Simulation summary

* SnInCuS4 [I-4, No. 82]: GGA-PBEsol lowest ω_opt(Γ) (< 0 if imaginary) 79.34 cm-1
* ordered Mg0.25Hg0.75S [C2/m, No. 12]: GGA-PBEsol (remark: without LO-TO splitting) top zone-centre optical mode 315 cm-1